Calculated properties

| Formula | Symmetry | Functional | Remark | Magnetic moment per formula unit [μB] |
|---|---|---|---|---|
| Ti<sub>3</sub>B<sub>4</sub>Sb | P-6m2 | r²SCAN | - | 0.00 |
| perovskite TiGdO<sub>3</sub> | - | OFR2 | doubtful | 6.0 |